{"formula": "ScZrFeRh", "sg": "#99", "xc": "r2SCAN", "volume of the conventional unit cell [Å³]": 65.72, "number of atoms in the cell": 4, "volume per atom [Å³]": 16.43}
{"formula": "KRe7O17(PO4)2", "sg": "Cm", "xc": "r2SCAN", "volume of the conventional unit cell (Z = 2) [Å³]": 929.6, "volume per atom [Å³]": 13.28}
{"formula": "wurtzite ZnSe", "xc": "PBEsol", "volume of the conventional unit cell (4 atoms) [Å³]": 89.69}
{"formula": "NaGa2Ge2", "sg": "#44", "xc": "r²SCAN+rVV10", "volume of the conventional unit cell [Å³]": 204.2, "number of atoms in the cell": 10}
{"formula": "C4H16Cl4CuN6", "sg": "#15", "xc": "r²SCAN+rVV10", "volume of the conventional unit cell [Å³]": 1295, "number of formula units Z": 4}
{"formula": "CsPbF3", "sg": "P63/mmc", "xc": "HSE06", "volume of the conventional unit cell [Å³]": 261.3, "number of atoms in the cell": 10, "volume per atom [Å³]": 26.13}
{"formula": "In2GaAl3P6", "sg": "#157", "xc": "GFN1-xTB (tight binding)", "volume of the conventional unit cell (12 atoms) [Å³]": 276.6}
{"formula": "wurtzite AlP", "sg": "#186", "xc": "PBEsol", "volume of the conventional unit cell (Z = 2) [Å³]": 81.88}
{"formula": "Hf5Ge3P", "sg": "#193", "xc": "r2SCAN", "volume of the conventional unit cell [Å³]": 324.2, "number of atoms in the cell": 18}
{"formula": "cubic perovskite CaFeO3", "sg": "#221", "xc": "PBEsol", "volume of the conventional unit cell [Å³]": 51.37, "number of formula units Z": 1}
{"formula": "In4PAs3", "sg": "#156", "xc": "r2SCAN", "volume of the conventional unit cell [Å³]": 222.3, "number of formula units Z": 1}
{"formula": "Y4PtTe2S", "sg": "#10", "xc": "r²SCAN+rVV10", "volume of the conventional unit cell [Å³]": 208.9, "number of formula units Z": 1}
{"formula": "NbAsO3", "sg": "#2", "xc": "r²SCAN+rVV10", "volume of the conventional unit cell [Å³]": 1134, "number of atoms in the cell": 80, "volume per atom [Å³]": 14.18}
{"formula": "PdNi3Si4", "sg": "#6", "xc": "PBEsol", "volume of the conventional unit cell [Å³]": 100.2, "number of formula units Z": 1}
{"formula": "InGaPAs", "sg": "#25", "xc": "PBEsol", "volume of the conventional unit cell [Å³]": 95.82, "number of formula units Z": 1}
{"formula": "SrAl2SnO6", "sg": "P4/mmm", "xc": "PBEsol", "volume of the conventional unit cell (Z = 1) [Å³]": 102.8}
{"formula": "MnPtBe", "sg": "#194", "xc": "r2SCAN", "volume of the conventional unit cell [Å³]": 76.20, "number of formula units Z": 2}
{"formula": "GdMg2Ru", "sg": "#63", "xc": "r2SCAN", "volume of the conventional unit cell [Å³]": 344.5, "number of atoms in the cell": 16}
{"formula": "Al", "xc": "LDA", "volume of the conventional unit cell (4 atoms) [Å³]": 63.18}
{"formula": "Co2PtNiSi2", "sg": "#115", "xc": "rSCAN", "volume of the conventional unit cell (6 atoms) [Å³]": 76.90}
{"formula": "Ba2SrZn3O6", "sg": "#5", "xc": "SCAN+rVV10", "volume of the conventional unit cell (Z = 2) [Å³]": 385.2}
{"formula": "BeCd3Se4", "sg": "#121", "xc": "PET-OMat-S (machine-learned potential)", "volume of the conventional unit cell [Å³]": 417.8, "number of atoms in the cell": 16}
{"formula": "Nb2W2AlC3", "sg": "P63/mmc", "xc": "r2SCAN", "volume of the conventional unit cell [Å³]": 199.4, "number of atoms in the cell": 16}
{"formula": "CrAlB4", "sg": "#191", "xc": "r2SCAN", "volume of the conventional unit cell (6 atoms) [Å³]": 49.44}